Calculated properties

Compound, Symmetry, Functional, Remark, Result
LaAlSe2, #31, LDA, -, unit cell volume (8 atoms) 184.7 Å³
SrPbNb2O6, #123, MACE-MPA-0 (machine-learned potential), -, volume of the unit cell (10 atoms) 137.4 Å³; volume per atom 13.74 Å³
NbNO, #109, PBE, -, unit cell volume (Z = 4) 160.5 Å³; volume per atom 13.38 Å³
MoCuAl, #69, optPBE-vdW, -, volume of the unit cell 350.5 Å³; number of atoms in the cell 24
rock-salt EuSe, Fm-3m, r²SCAN, -, unit-cell volume 229.5 Å³; number of atoms in the cell 8
Cr2O3, #167, r²SCAN, not the ground state, cell volume (hexagonal axes) 292.3 Å³; number of formula units Z 6
K2NiF4-type Ba2SnO4, -, PBEsol, -, cell volume V 226.8 Å³; number of atoms in the cell 14; volume per atom 16.20 Å³
half-Heusler LuPdBi, #216, PBEsol, -, unit cell volume 282.3 Å³; number of formula units Z 4
ScAuGe, P63mc, PET-OMAD-S (machine-learned potential), -, conventional cell volume (Z = 2) 108.9 Å³
ReO3-type ScF3, -, PET-OMAD-S (machine-learned potential), -, unit cell volume (4 atoms) 65.11 Å³
Mg3Zn3S2Se4, #8, r²SCAN, -, unit cell volume (Z = 2) 559.1 Å³; volume per atom 23.30 Å³
Sc4InN5, R-3m, r²SCAN, -, volume of the unit cell (hexagonal axes) 348.9 Å³; number of atoms in the cell 30
Rb2TaF2Br4, #12, PET-MAD-S 1.6 (machine-learned potential), -, cell volume V (Z = 2) 545.7 Å³
KH2PO3S, Cm, PBEsol, -, volume of the unit cell (16 atoms) 225.6 Å³
CaZrO3, R3c, r²SCAN, -, "unit cell volume (hexagonal axes, 30 atoms) 397.5 Å³; volume per atom 13.25 Å³"
Pb3SSe2, #164, PBEsol, -, volume of the unit cell 147.8 Å³; number of formula units Z 1
MgHfCu4, F-43m, r²SCAN, -, volume of the unit cell (24 atoms) 338.9 Å³
MoGe2, #62, r²SCAN, -, unit cell volume 188.5 Å³; number of formula units Z 4
Al2S2Se, #71, HSE06, -, unit cell volume 191.7 Å³; number of atoms in the cell 10
LaYSc2O6, #123, PBE, -, unit-cell volume (Z = 1) 132.0 Å³; volume per atom 13.20 Å³
Cd4STe3, #156, r²SCAN, -, conventional cell volume 261.3 Å³; number of formula units Z 1
HfW3C4, #12, MACE-MPA-0 (machine-learned potential), -, cell volume V (16 atoms) 174.0 Å³; volume per atom 10.88 Å³
Sc2NiAl, #225, r²SCAN, -, unit cell volume 283.7 Å³; number of formula units Z 4; volume per atom 17.73 Å³
GeTe2, #92, r²SCAN, -, unit cell volume 421.7 Å³; number of formula units Z 4